Within r2SCAN, RhLaCa2O6 (P21/c) is found to have a bulk modulus of 124 GPa.
Within r2SCAN, Sn2Ni3As2 (R-3m) is found to have a unscreened plasma energy of free electrons of 4.03 eV, a lowest plasmon of 16.89 eV, a sunlight absorbed by an opaque piece of 42 %, a daylight through a 10 nm film of 17 %, a width of hyperbolic range of 0.00 eV and a mean interband ε2 from 800 to 2500 nm of 34.
2H-WTe2 (at T = 300 K) was studied in r2SCAN+rVV10, where its median speed (heat carriers along the best direction) equals 1.7 km/s and its median lifetime (heat carriers along the best direction) equals 46 ps.
As measured, B2O3 (phase not stated) has a mean surface energy of 0.096 J/m² (solid). The (31-1) surface of B2O3 (Cc) was studied in r2SCAN, where its surface energy equals 0.75 J/m².
Within r2SCAN, the (101) surface of LiTa3O8 (P21/c) (ending in 8 O over LiTa3, from the bulk band edges) is found to have a surface ionization energy of 9.14 eV.
Within r2SCAN, Rh9WSc2 (P4/mmm) is found to have an absorption of a small sphere in water (400 to 700 nm) of 9.9 μm²/μm³ and an absorption of a small sphere in water (700 to 1350 nm) of 2.9 μm²/μm³.
The (100) surface of Be3ZnO4 (I-42m) (8.0 Å film) was studied in HSE06, where its surface energy equals 3.10 J/m².
Within r2SCAN+rVV10, C12H11N3O2 (P-1) is found to have an elastic constant (C24) of 0.5 GPa, an elastic constant (C25) of -2.6 GPa, an elastic constant (C26) of 0.5 GPa, an elastic constant (C34) of 2.4 GPa, an elastic constant (C35) of -2.4 GPa and an elastic constant (C36) of -5.2 GPa.